Calculated properties

According to HSE06+D3(BJ), Hf4S5Se3 (P3m1, #156) has a computed electronic band gap of 1.3 eV.
At the r2SCAN level, P4Pt2Sr3 (C2/m, #12) shows a shear modulus of 48.5 GPa, an elastic modulus (E) of 122 GPa, a Poisson's ratio (μ) of 0.26, a mass density of 6.65 g/cm³, a bulk modulus of elasticity of 81.3 GPa and a universal anisotropy index A^U of 0.29.